| Formula | Symmetry | Theory | Result |
|---|---|---|---|
| KLaZr₂O₆ | Amm2 | MACE-MPA-0 (machine-learned potential) | unit cell volume (20 atoms) 294.9 Å³ |
| Al₅N₃O₃ | Pmm2 | hybrid DFT (HSE06) | volume of the conventional unit cell 124.2 Å³; number of atoms in the cell 11; volume per atom 11.29 Å³ |
| half-Heusler LiMgBi | F-43m | DFT (PBE) | unit-cell volume (Z = 4) 318.0 Å³ |
| Ba₂Bi₁₂Te₂₁ | R3̄ | r2SCAN+rVV10 | unit-cell volume (hexagonal axes, Z = 3) 3792 Å³ |
| RhSn2 | I4/mcm | DFT (r2SCAN) | volume of the unit cell 237.0 Å³; number of formula units Z 4 |
| Ca₂P₆O₁₇ | P2₁ | r2SCAN+rVV10 | unit cell volume 612.5 Å³; number of formula units Z 2 |
| Zr₃Ti₃CoSeS | P6̄ | SG4 | unit cell volume (Z = 1) 146.0 Å³ |
| FeYAsS | P4/nmm | DFT (PBE) | unit cell volume 158.2 Å³; number of atoms in the cell 8 |